We ran r2SCAN on Zr3NiIrAuZn3 (P-6) and found that its 4d-projected electron count per Zr site in the occupied bands is 3.3, its occupied Zr 4d band center relative to the Fermi level is -2.32 eV, its 3d-projected electron count per Ni site in the occupied bands is 8.9, its occupied Ni 3d band center relative to the Fermi level is -2.10 eV, its 5d-projected electron count per Ir site in the occupied bands is 8.1 and its occupied Ir 5d band center relative to the Fermi level is -3.15 eV. We ran r2SCAN+rVV10 on monoclinic Cs₃BiSc₂Te₆ (C2/m) and found that its 5p-projected electron count per Cs site in the occupied bands is 6.0, its mean energy of the filled cesium 5p states measured from the valence band edge is -8.80 eV, its 6s-projected electron count per Bi site in the occupied bands is 2.0, its mean energy of the filled bismuth 6s states measured from the valence band edge is -10.37 eV, its 6p-projected electron count per Bi site in the occupied bands is 2.5 and its 3d-projected electron count per Sc site in the occupied bands is 1.6.